Task: estimate the r²SCAN result for Na₂PaTi₂S₆ (C2/m, #12).
Answer: EFG Vzz (Na) -0.40 ×10²¹ V/m², EFG asymmetry parameter η at the Na site 0.22, magnitude of CQ(Na) 1.01 MHz, highest ν_NQR(Na) 0.509 MHz, EFG Vzz (Ti) 0.87 ×10²¹ V/m² and EFG asymmetry parameter η at the Ti site 0.07

Q: What does r²SCAN+U give for SrCa2CuF8 (P-1)?
A: The EFG Vzz (Sr) is 3.88 ×10²¹ V/m², the EFG asymmetry parameter η at the Sr site is 0.90, the magnitude of CQ(Sr) is 28.6 MHz, the highest ν_NQR(Sr) is 4.44 MHz, the EFG Vzz (Ca) is -1.53 ×10²¹ V/m² and the EFG asymmetry parameter η at the Ca site is 0.58.

Q: What does r²SCAN give for MnAu7In2Sb2 (I4/mmm)?
A: The EFG Vzz (Mn) is 0.59 ×10²¹ V/m², the EFG asymmetry parameter η at the Mn site is 0.55, the magnitude of CQ(Mn) is 4.72 MHz, the highest ν_NQR(Mn) is 1.34 MHz, the EFG Vzz (In) is -19.4 ×10²¹ V/m² and the EFG asymmetry parameter η at the In site is 0.00.

Task: estimate the r²SCAN result for Ce₃NS₃ (Pnma, #62).
Answer: EFG Vzz (N) 0.66 ×10²¹ V/m², EFG asymmetry parameter η at the N site 0.68, magnitude of CQ(N) 0.326 MHz and highest ν_NQR(N) 0.300 MHz

Q: What does r²SCAN give for GaPOSe3 (P1)?
A: The EFG Vzz (Ga) is -3.47 ×10²¹ V/m², the EFG asymmetry parameter η at the Ga site is 0.90, the magnitude of CQ(Ga) is 14.3 MHz, the highest ν_NQR(Ga) is 8.08 MHz, the EFG Vzz (P) is -0.73 ×10²¹ V/m² and the EFG asymmetry parameter η at the P site is 0.86.

Q: What does r²SCAN give for Mg₂AgZn₆ (C2/m, #12)?
A: The EFG Vzz (Mg) is -0.81 ×10²¹ V/m², the EFG asymmetry parameter η at the Mg site is 0.82, the magnitude of CQ(Mg) is 3.88 MHz, the highest ν_NQR(Mg) is 1.06 MHz, the EFG Vzz (Ag) is 9.36 ×10²¹ V/m² and the EFG asymmetry parameter η at the Ag site is 0.40.

Q: What does r²SCAN+rVV10 give for C4H4O6Pb (P212121)?
A: The EFG Vzz (Pb) is 7.43 ×10²¹ V/m² and the EFG asymmetry parameter η at the Pb site is 0.78.

Q: What does r²SCAN give for BaMgGa2Al (I-4m2)?
A: The EFG Vzz (Ba) is 5.61 ×10²¹ V/m², the EFG asymmetry parameter η at the Ba site is 0.00, the magnitude of CQ(Ba) is 32.0 MHz, the highest ν_NQR(Ba) is 16.0 MHz, the EFG Vzz (Mg) is -1.09 ×10²¹ V/m² and the EFG asymmetry parameter η at the Mg site is 0.00.

Task: estimate the r²SCAN result for CaAg₂Ga (R-3m, #166).
Answer: EFG Vzz (Ga) 7.63 ×10²¹ V/m², EFG asymmetry parameter η at the Ga site 0.00, magnitude of CQ(Ga) 31.5 MHz and highest ν_NQR(Ga) 15.8 MHz

Task: estimate the r²SCAN result for Zn2(AsO4)(OH) (Pnnm).
Answer: EFG Vzz (H) 4.23 ×10²¹ V/m², EFG asymmetry parameter η at the H site 0.02, magnitude of CQ(H) 0.292 MHz, highest ν_NQR(H) 0.221 MHz, EFG Vzz (As) -1.80 ×10²¹ V/m² and EFG asymmetry parameter η at the As site 0.99

Q: What does r²SCAN+rVV10 give for CsGa₂PaBr₈ (P-1, #2)?
A: The EFG Vzz (Cs) is 5.47 ×10²¹ V/m², the EFG asymmetry parameter η at the Cs site is 0.61, the magnitude of CQ(Cs) is 0.454 MHz, the highest ν_NQR(Cs) is 0.094 MHz, the EFG Vzz (Ga) is 8.43 ×10²¹ V/m² and the EFG asymmetry parameter η at the Ga site is 0.71.

Q: What does r²SCAN give for Ba₃MgAu (C2/m, #12)?
A: The EFG Vzz (Mg) is -1.11 ×10²¹ V/m², the EFG asymmetry parameter η at the Mg site is 0.27, the magnitude of CQ(Mg) is 5.33 MHz and the highest ν_NQR(Mg) is 1.57 MHz.

Task: estimate the r²SCAN result for LiCeGe₂ (Pnma, #62).
Answer: EFG Vzz (Li) -0.03 ×10²¹ V/m²

Q: What does r²SCAN give for CePdZn (Pnma, #62)?
A: The EFG Vzz (Pd) is 14.3 ×10²¹ V/m², the EFG asymmetry parameter η at the Pd site is 0.30, the magnitude of CQ(Pd) is 229 MHz, the highest ν_NQR(Pd) is 67.5 MHz, the EFG Vzz (Zn) is 2.45 ×10²¹ V/m² and the EFG asymmetry parameter η at the Zn site is 0.60.

Q: What does r²SCAN give for Zr₄In₂BN (P-3m1, #164)?
A: The EFG Vzz (In) is -26.5 ×10²¹ V/m², the EFG asymmetry parameter η at the In site is 0.00, the magnitude of CQ(In) is 495 MHz, the highest ν_NQR(In) is 82.4 MHz, the EFG Vzz (B) is 0.19 ×10²¹ V/m² and the EFG asymmetry parameter η at the B site is 0.00.

Task: estimate the r²SCAN result for KNaTiO₃ (C2/c, #15).
Answer: EFG Vzz (K) 2.41 ×10²¹ V/m², EFG asymmetry parameter η at the K site 0.33, magnitude of CQ(K) 3.52 MHz, highest ν_NQR(K) 1.79 MHz, EFG Vzz (Na) -0.61 ×10²¹ V/m² and EFG asymmetry parameter η at the Na site 0.83